{"formula": "Sc7SiS5", "sg": "Cmcm", "xc": "r2SCAN", "unscreened plasma energy of free electrons [eV]": 2.36, "least unscreened plasma energy over polarisations [eV]": 1.94, "lowest plasmon [eV]": 18.75, "plasmonic quality −ε1/ε2 at 633 nm": 0.61, "sunlight absorbed by an opaque piece [%]": 46, "daylight through a 10 nm film [%]": 53}
{"formula": "Na₂ReO₃", "sg": "P6₃/mcm, no. 193", "xc": "r2SCAN", "density [g/cm³]": 5.76, "energy above competing phases [meV/atom]": -51, "cohesive energy [eV/atom]": 4.88}
{"formula": "TaVB3", "sg": "Cmcm", "xc": "r2SCAN", "field gradient Vzz (Ta) [×10²¹ V/m²]": 8.03, "field gradient's asymmetry (Ta)": 0.37, "quadrupole coupling size (Ta) [MHz]": 616, "highest NQR line (Ta) [MHz]": 130, "field gradient Vzz (V) [×10²¹ V/m²]": -2.51, "field gradient's asymmetry (V)": 0.21}
{"formula": "Ni₃Co₃Te₈", "sg": "R3̄m, no. 166", "xc": "r2SCAN", "interband ε2 (3 eV)": 11, "interband ε2 (5 eV)": 8.2}
{"formula": "Rb₂Zn₃S₄", "sg": "Ibam, no. 72", "case": "electrons", "xc": "HSE06 with spin–orbit coupling", "Seebeck coefficient at 600 K (doping 1e+18 per cm³) [μV/K]": -413, "Seebeck coefficient at 600 K (doping 1e+19 per cm³) [μV/K]": -222, "Seebeck coefficient at 600 K (doping 1e+20 per cm³) [μV/K]": -76}
{"formula": "Mg5Pd2Pt", "sg": "Pbam", "xc": "r2SCAN", "plasma frequency [eV]": 5.23, "rms Fermi velocity [×10⁵ m/s]": 7.89, "resistivity times mean free path [×10⁻¹⁶ Ω m²]": 14.8, "lowest plasma frequency [eV]": 5.04, "highest plasma frequency [eV]": 5.56, "resistivity times mean free path along best axis [×10⁻¹⁶ Ω m²]": 13.6}
{"formula": "cubic C(100) with a cubic LiCl(100) overlayer", "xc": "r2SCAN+rVV10", "shortest distance across [Å]": 2.66, "interface dipole [eV]": -0.0117}
{"formula": "MgZnS2", "sg": "Pna21", "xc": "r2SCAN", "energy above hull [meV/atom]": 23, "cohesive energy [eV/atom]": 3.58, "density [g/cm³]": 3.02}
{"formula": "LiCrMo2O8", "sg": "P-1", "xc": "r2SCAN+U shifted to the HSE06 gap", "refractive index at long wavelengths": 2.06, "electronic permittivity": 4.26, "refractive index at 589 nm": 2.12, "birefringence at long wavelengths": 0.052, "birefringence at 589 nm": 0.055, "Abbe number": 24}
{"formula": "Y₆AlSe₃S₂", "sg": "C2/m, no. 12", "xc": "r2SCAN", "reflectance (450 nm) [%]": 29, "reflectance (550 nm) [%]": 36, "reflectance (633 nm) [%]": 45, "reflectance (650 nm) [%]": 46}
{"formula": "La₄CoBi₂ (100)", "sg": "I4/mmm, no. 139", "case": "12.4 Å film", "xc": "HISS", "remark": "doubtful: it includes the strain energy of another functional's geometry", "surface energy [J/m2]": 0.72}
{"formula": "AgCuOsCl₆", "sg": "P3̄1c, no. 163", "xc": "r2SCAN", "field gradient Vzz (Ag) [×10²¹ V/m²]": -1.97, "field gradient's asymmetry (Ag)": 0.00, "field gradient Vzz (Cu) [×10²¹ V/m²]": 0.87, "field gradient's asymmetry (Cu)": 0.00, "quadrupole coupling size (Cu) [MHz]": 4.62, "highest NQR line (Cu) [MHz]": 2.31}
{"formula": "Cu5ZnGe5O14(CO4)", "sg": "P1", "xc": "r2SCAN+U", "density [g/cm³]": 3.58}
{"formula": "Gd₁₂Al₁₇Si₃O₄₅N₃", "sg": "P1, no. 1", "xc": "r2SCAN+U ΔSCF, scaled to measurement", "estimated energy of Ce³⁺'s lowest 4f-5d absorption [eV]": 1.73}
{"formula": "YCoF₇", "sg": "P2₁/c, no. 14", "xc": "r2SCAN+U shifted to the HSE06 gap", "refractive index at long wavelengths": 1.69, "electronic permittivity": 2.86, "refractive index at 589 nm": 1.74, "birefringence at long wavelengths": 0.034, "birefringence at 589 nm": 0.041, "Abbe number": 20}
{"formula": "Rb₂Ti(IO₃)₆", "sg": "R3̄, no. 148", "xc": "r2SCAN", "electrons per atom (filled shells, O 2p)": 4.9, "band centre from the valence band top (filled shells, O 2p) [eV]": -2.26}